DFT results

Compound & Space group & Case & Theory & Remark & Result \\
\hline
Sn$_{5}$GeSi$_{3}$C$_{3}$ & Cm, No. 8 & - & HSE06 & - & electronic density of states near the Fermi level (within about 0.4 eV) 0.053 states/eV per atom \\
K$_{4}$MgW$_{3}$O$_{12}$ & P-1, No. 2 & - & r2SCAN & - & C$_{24}$ 6.4 GPa; C$_{25}$ -0.3 GPa; C$_{26}$ 8.5 GPa; C$_{34}$ 0.3 GPa; C$_{35}$ 5.9 GPa; C$_{36}$ 3.1 GPa \\
Ba$_{5}$In$_{2}$Bi & I4/mcm, No. 140 & - & r2SCAN & - & intraband plasma frequency 1.68 eV; √⟨v_F²⟩ 3.07 ×10⁵ m/s; ρλ 57.1 ×10⁻¹⁶ Ω m²; minimum plasma frequency 1.12 eV; largest principal value of ω$_{p}$ 1.89 eV; best-axis ρλ 44.6 ×10⁻¹⁶ Ω m² \\
Ba2SrCaSe4 & P2/m & neutral Ba interstitial, 32-atom cell & BLYP & - & calculated energy gap between occupied and unoccupied states 0.000 eV \\
Mn4Pt2Pd2CoNi3 & I4mm & - & PBEsol & - & net magnetization 1.55 μB per atom \\
AuZr$_{4}$N$_{3}$ & P6$_{3}$/mmc, No. 194 & - & r2SCAN & - & interband ε$_{2}$ at 0.5 eV 106; interband ε$_{2}$ at 0.75 eV 65; interband ε$_{2}$ at 1 eV 51; interband ε$_{2}$ at 1.25 eV 37; interband ε$_{2}$ at 1.5 eV 24; interband ε$_{2}$ at 2 eV 14 \\
a-Al$_{2}$O$_{3}$-SiO$_{2}$ (molar ratio 39.9:60.1) & - & - & r2SCAN+rVV10 & a learned potential made the glass & ρ 2.70 g/cm3 \\
Cs$_{2}$CoSiO$_{4}$ & Cmc2$_{1}$, No. 36 & - & r2SCAN+U, with HSE06's ε∞ & - & static dielectric constant ε$_{0}$ 7.9 \\